{"formula": "RuCuAl₂ intermetallic", "sg": "P4/mmm, #123", "xc": "PET-OMat-S (machine-learned potential)", "unit cell volume [Å³]": 53.68, "number of atoms in the cell": 4}
{"formula": "NaLiGd₂O₄ (sodium lithium gadolinium oxide)", "sg": "P2/c, #13", "xc": "r2SCAN meta-GGA", "unit cell volume [Å³]": 220.8, "number of atoms in the cell": 16, "volume per atom [Å³]": 13.80}
{"formula": "TiPd₂NiGe₂ (titanium palladium nickel germanide)", "sg": "P4̄m2, #115", "xc": "r2SCAN meta-GGA", "unit cell volume (6 atoms) [Å³]": 90.59}
{"formula": "Al3B3N5As", "sg": "Amm2", "xc": "rev-vdW-DF2", "unit cell volume (Z = 2) [Å³]": 283.1}
{"formula": "Rh₆Zn₅Al intermetallic", "sg": "Cmmm, #65", "xc": "r2SCAN meta-GGA", "unit cell volume (Z = 2) [Å³]": 318.2}
{"formula": "CsBr4Cl", "sg": "I41/amd", "xc": "r²SCAN+rVV10", "unit cell volume [Å³]": 888.2, "number of atoms in the cell": 24}
{"formula": "cristobalite-type boron orthophosphate", "sg": "I4̄, #82", "xc": "PBE+D3(BJ)-ATM", "unit cell volume [Å³]": 127.5, "number of formula units Z": 2}
{"formula": "Co₂SnBr₆ (cobalt tin bromide)", "sg": "I4mm, #107", "xc": "r²SCAN+rVV10", "conventional cell volume (18 atoms) [Å³]": 533.3}